According to PBEsol, cubic Ba2NiO6Se (space group Fm-3m, cubic) (remark: not the ground state) has a net magnetic moment μ of 0.2 μB per atom.
At the r2SCAN+rVV10 level, monoclinic ordered NbTe0.5S1.5 (space group Pm, monoclinic) shows a net magnetic moment μ of 0.0 μB per atom.
At the r2SCAN level, orthorhombic intermetallic Ti4MoNi3 (space group Pmmm, orthorhombic) shows a net magnetic moment μ of 0.0 μB per atom.
At the r2SCAN+rVV10 level, the pyrochlore Gd2Ti2O7 (110)/cubic GaAs (110) interface shows a separation work of 0.519 J/m², a shortest interfacial contact distance of 1.94 angstrom and an interface dipole Δ of -1.62 eV.
At the HSEsol level, trigonal CrCsH6MgRb (space group P3m1, trigonal) (alternating spin-up and spin-down (10-11) planes) (remark: doubtful: it includes the strain energy of another functional's geometry) shows an energy referenced to the state obtained from a ferromagnetic (FM) initial guess of -4.24 meV per Cr atom.
At the r2SCAN level, rhombohedral lithium cerium oxide Li8CeO6 (space group R-3, rhombohedral) shows a C11 of 157 GPa, a C12 of 48.4 GPa, a C13 of 46.4 GPa, a C33 of 160 GPa, a C44 of 55.3 GPa and a C14 of -6.1 GPa.
According to HSE06, monoclinic calcium europium titanium oxide Ca3EuTi4O12 (space group Pm, monoclinic) has a calculated E_gap of 0.4 eV.
According to r2SCAN, trigonal intermetallic IrAg2CuAl4 (space group P3m1, trigonal) has a lowest optical-branch frequency at the BZ center (negative for an imaginary mode) of 42.35 cm^-1.